## InSnTe3 (R3m)
DFT (r2SCAN) results
volume of the unit cell (hexagonal axes, 15 atoms): 498.4 Å³
volume per atom: 33.23 Å³

## BeCN2 (I-4m2)
DFT (r2SCAN) results
conventional cell volume (8 atoms): 75.60 Å³

## Sc5Co2PdIn2 (P4/mbm)
DFT (r2SCAN) results
volume of the unit cell: 383.2 Å³
number of atoms in the cell: 20

## CsIn2Rb3Te4Tl2 (Pm)
DFT-PBEsol results
unit-cell volume: 493.9 Å³
number of formula units Z: 1
volume per atom: 41.16 Å³

## C2N2PbS2 (C2/c)
DFT (r2SCAN) results
unit cell volume (Z = 4): 531.0 Å³
volume per atom: 18.97 Å³

## AlCo2Ni (P4/mmm)
MACE-MPA-0 (machine-learned potential) results
unit cell volume (4 atoms): 45.35 Å³

## C4Cl4 (P-1)
r2SCAN+rVV10 results
unit cell volume: 160.2 Å³
number of formula units Z: 1

## Pb2Pd (I4/mcm)
r2SCAN0 results
conventional cell volume: 277.6 Å³
number of formula units Z: 4

## AuBa2Sr2Zn (P-4m2)
DFT-PBEsol results
conventional cell volume (Z = 1): 233.7 Å³
volume per atom: 38.94 Å³

## ordered Zn0.75Cd0.25O (P-43m)
DFT (r2SCAN) results
unit cell volume (8 atoms): 102.4 Å³

## CsCl-type AlSc
MACE-MPA-0 (machine-learned potential) results
unit cell volume: 39.12 Å³
number of atoms in the cell: 2

## Au5Ba2Ge2 (P4/mmm)
DFT (r2SCAN) results
cell volume V (9 atoms): 246.3 Å³
volume per atom: 27.37 Å³